{"formula": "Ca3MgO4", "sg": "Pm-3m", "xc": "HSE06", "net magnetic moment [μB/formula unit]": 0.00}
{"formula": "SnGe2Si", "sg": "P-4m2", "xc": "r2SCAN", "net magnetic moment [μB/formula unit]": 0.00}
{"formula": "Sc4Zr9S24", "sg": "P-3m1", "xc": "r2SCAN+rVV10", "net magnetic moment [μB/formula unit]": 0.00}
{"formula": "Ca4Al2Si2O11", "sg": "C2", "xc": "r2SCAN", "net magnetic moment [μB/formula unit]": 0.00}
{"formula": "LaSn", "sg": "Pnma", "xc": "r2SCAN", "net magnetic moment [μB/formula unit]": 0.00}
{"formula": "Mn2Fe21B6", "sg": "Fm-3m", "xc": "r2SCAN", "remark": "the magnetic order is undecided", "net magnetic moment [μB/formula unit]": 42.16}
{"formula": "Sc3HgN", "sg": "Pm-3m", "xc": "r2SCAN", "net magnetic moment [μB/formula unit]": 0.00}
{"formula": "Tl2PbV3F12", "sg": "C2/m", "xc": "r2SCAN+U", "net magnetic moment [μB/formula unit]": 2.99}
{"formula": "RbCoF6", "sg": "R-3m", "xc": "r2SCAN", "remark": "another spin order may be lower", "net magnetic moment [μB/formula unit]": 2.0}
{"formula": "GaAlN2", "sg": "F-43m", "xc": "r2SCAN", "net magnetic moment [μB/formula unit]": 0.00}
{"formula": "MnNi9Si2", "sg": "P4/mmm", "xc": "r2SCAN", "net magnetic moment [μB/formula unit]": 6.77}
{"formula": "SrMnF6", "sg": "P-31c", "xc": "r2SCAN+U", "net magnetic moment [μB/formula unit]": 0.00}